Simulation summary

Pb2SeTe [No. 166] / SevenNet-0 (machine-learned potential) / unit-cell volume (hexagonal axes) 393.1 Å³ / number of formula units Z 3
Ba2PtAu2 [No. 12] / r2SCAN / unit-cell volume 598.0 Å³ / number of formula units Z 4
ErNb4C5 [No. 166] / PBEsol / unit-cell volume (hexagonal axes, Z = 3) 348.6 Å³
CsGaAl2I8 [No. 148] / r2SCAN+rVV10 / unit-cell volume (hexagonal axes) 1499 Å³ / number of atoms in the cell 36
Pd8Zn2P [No. 123] / r2SCAN / unit-cell volume (11 atoms) 161.3 Å³
Lu3AgCu2S6 [No. 157] / PBEsol / unit-cell volume (Z = 1) 235.8 Å³
CoCu [No. 67] / PBE / unit-cell volume 92.45 Å³ / number of atoms in the cell 8 / volume per atom 11.56 Å³
IrSeBr [No. 59] / r2SCAN+D3(BJ) / unit-cell volume 139.5 Å³ / number of formula units Z 2